tetragonal MoRu4Ga3 (space group I4/mmm, no. 139) / r2SCAN / ε2 at 0.5 eV excluding the intraband (Drude) term: 9.2 / ε2 at 0.75 eV excluding the intraband (Drude) term: 7.8 / ε2 at 1 eV excluding the intraband (Drude) term: 18 / ε2 at 1.25 eV excluding the intraband (Drude) term: 29 / ε2 at 1.5 eV excluding the intraband (Drude) term: 27 / ε2 at 2 eV excluding the intraband (Drude) term: 26
orthorhombic NiSbTe (space group Pmn2_1, no. 31) / r2SCAN / ε2 at 0.5 eV excluding the intraband (Drude) term: 58 / ε2 at 0.75 eV excluding the intraband (Drude) term: 24 / ε2 at 1 eV excluding the intraband (Drude) term: 21 / ε2 at 1.25 eV excluding the intraband (Drude) term: 22 / ε2 at 1.5 eV excluding the intraband (Drude) term: 26 / ε2 at 2 eV excluding the intraband (Drude) term: 25
Hf3Zr3AlSb2 (space group P-62m) / r2SCAN / ε2 at 3 eV excluding the intraband (Drude) term: 14 / ε2 at 5 eV excluding the intraband (Drude) term: 7.8
orthorhombic Y2NiSe (space group Cmcm, no. 63) / r2SCAN / ε2 at 0.5 eV excluding the intraband (Drude) term: 67 / ε2 at 0.75 eV excluding the intraband (Drude) term: 25 / ε2 at 1 eV excluding the intraband (Drude) term: 20 / ε2 at 1.25 eV excluding the intraband (Drude) term: 22 / ε2 at 1.5 eV excluding the intraband (Drude) term: 15 / ε2 at 2 eV excluding the intraband (Drude) term: 10
AgZnGa2 (space group Pmna) / r2SCAN / ε2 at 0.5 eV excluding the intraband (Drude) term: 52 / ε2 at 0.75 eV excluding the intraband (Drude) term: 54 / ε2 at 1 eV excluding the intraband (Drude) term: 53 / ε2 at 1.25 eV excluding the intraband (Drude) term: 44 / ε2 at 1.5 eV excluding the intraband (Drude) term: 58 / ε2 at 2 eV excluding the intraband (Drude) term: 28
HfCuGa (space group P63/mmc) / r2SCAN / ε2 at 0.5 eV excluding the intraband (Drude) term: 20 / ε2 at 0.75 eV excluding the intraband (Drude) term: 11 / ε2 at 1 eV excluding the intraband (Drude) term: 15 / ε2 at 1.25 eV excluding the intraband (Drude) term: 17 / ε2 at 1.5 eV excluding the intraband (Drude) term: 16 / ε2 at 2 eV excluding the intraband (Drude) term: 14
La8Ir3 (space group R-3) / r2SCAN / ε2 at 3 eV excluding the intraband (Drude) term: 12 / ε2 at 5 eV excluding the intraband (Drude) term: 7.3
tetragonal Pd2AuAl2 (space group P4/mbm, no. 127) / r2SCAN / ε2 at 0.5 eV excluding the intraband (Drude) term: 38 / ε2 at 0.75 eV excluding the intraband (Drude) term: 27 / ε2 at 1 eV excluding the intraband (Drude) term: 19 / ε2 at 1.25 eV excluding the intraband (Drude) term: 12 / ε2 at 1.5 eV excluding the intraband (Drude) term: 9.5 / ε2 at 2 eV excluding the intraband (Drude) term: 15
tetragonal La2Cu4ZnGe3 (space group P-4m2, no. 115) / r2SCAN / ε2 at 0.5 eV excluding the intraband (Drude) term: 77 / ε2 at 0.75 eV excluding the intraband (Drude) term: 38 / ε2 at 1 eV excluding the intraband (Drude) term: 25 / ε2 at 1.25 eV excluding the intraband (Drude) term: 19 / ε2 at 1.5 eV excluding the intraband (Drude) term: 14 / ε2 at 2 eV excluding the intraband (Drude) term: 14
cubic VFeCoGe (space group F-43m, no. 216) / r2SCAN / ε2 at 0.5 eV excluding the intraband (Drude) term: 6.9 / ε2 at 0.75 eV excluding the intraband (Drude) term: 29 / ε2 at 1 eV excluding the intraband (Drude) term: 19 / ε2 at 1.25 eV excluding the intraband (Drude) term: 13 / ε2 at 1.5 eV excluding the intraband (Drude) term: 22 / ε2 at 2 eV excluding the intraband (Drude) term: 49
orthorhombic HfZrZn2Ga (space group Amm2, no. 38) / r2SCAN / ε2 at 0.5 eV excluding the intraband (Drude) term: 46 / ε2 at 0.75 eV excluding the intraband (Drude) term: 41 / ε2 at 1 eV excluding the intraband (Drude) term: 38 / ε2 at 1.25 eV excluding the intraband (Drude) term: 29 / ε2 at 1.5 eV excluding the intraband (Drude) term: 21 / ε2 at 2 eV excluding the intraband (Drude) term: 20
orthorhombic ZrV5Mo6 (space group Immm, no. 71) / r2SCAN / ε2 at 3 eV excluding the intraband (Drude) term: 24 / ε2 at 5 eV excluding the intraband (Drude) term: 15
Sc2FePtC (space group P4/mmm) / r2SCAN / ε2 at 0.5 eV excluding the intraband (Drude) term: 33 / ε2 at 0.75 eV excluding the intraband (Drude) term: 29 / ε2 at 1 eV excluding the intraband (Drude) term: 31 / ε2 at 1.25 eV excluding the intraband (Drude) term: 20 / ε2 at 1.5 eV excluding the intraband (Drude) term: 15 / ε2 at 2 eV excluding the intraband (Drude) term: 14
cubic CaAg3Rh4O12 (space group Im-3, no. 204) / r2SCAN / ε2 at 0.5 eV excluding the intraband (Drude) term: 12 / ε2 at 0.75 eV excluding the intraband (Drude) term: 18 / ε2 at 1 eV excluding the intraband (Drude) term: 11 / ε2 at 1.25 eV excluding the intraband (Drude) term: 7.9 / ε2 at 1.5 eV excluding the intraband (Drude) term: 9.6 / ε2 at 2 eV excluding the intraband (Drude) term: 11
RhPb2 (space group I4/mcm) / r2SCAN / ε2 at 3 eV excluding the intraband (Drude) term: 17 / ε2 at 5 eV excluding the intraband (Drude) term: 7.7
orthorhombic Zr2NbC3 (space group Pnma, no. 62) / r2SCAN / ε2 at 3 eV excluding the intraband (Drude) term: 13 / ε2 at 5 eV excluding the intraband (Drude) term: 11
LuPtIn (space group P-62m) / r2SCAN / ε2 at 3 eV excluding the intraband (Drude) term: 12 / ε2 at 5 eV excluding the intraband (Drude) term: 8.2
hexagonal Hf3NiPdAuAl3 (space group P-6, no. 174) / r2SCAN / ε2 at 3 eV excluding the intraband (Drude) term: 15 / ε2 at 5 eV excluding the intraband (Drude) term: 9.8
LaRhAsN (space group P4/nmm) / r2SCAN / ε2 at 3 eV excluding the intraband (Drude) term: 11 / ε2 at 5 eV excluding the intraband (Drude) term: 7.9
tetragonal Sc5AgGa4 (space group P4/mmm, no. 123) / r2SCAN / ε2 at 3 eV excluding the intraband (Drude) term: 13 / ε2 at 5 eV excluding the intraband (Drude) term: 8.9
Pt4CuZn (space group P4/mmm) / r2SCAN / ε2 at 3 eV excluding the intraband (Drude) term: 11 / ε2 at 5 eV excluding the intraband (Drude) term: 5.6
cubic Laves phase HfMo2 / r2SCAN / ε2 at 0.5 eV excluding the intraband (Drude) term: 22 / ε2 at 0.75 eV excluding the intraband (Drude) term: 21 / ε2 at 1 eV excluding the intraband (Drude) term: 38 / ε2 at 1.25 eV excluding the intraband (Drude) term: 43 / ε2 at 1.5 eV excluding the intraband (Drude) term: 46 / ε2 at 2 eV excluding the intraband (Drude) term: 40
Li3Hg (space group Fm-3m) / r2SCAN / ε2 at 3 eV excluding the intraband (Drude) term: 2.1 / ε2 at 5 eV excluding the intraband (Drude) term: 1.4
tetragonal CaMgPt2Al (space group I-4m2, no. 119) / r2SCAN / ε2 at 0.5 eV excluding the intraband (Drude) term: 37 / ε2 at 0.75 eV excluding the intraband (Drude) term: 34 / ε2 at 1 eV excluding the intraband (Drude) term: 26 / ε2 at 1.25 eV excluding the intraband (Drude) term: 26 / ε2 at 1.5 eV excluding the intraband (Drude) term: 17 / ε2 at 2 eV excluding the intraband (Drude) term: 12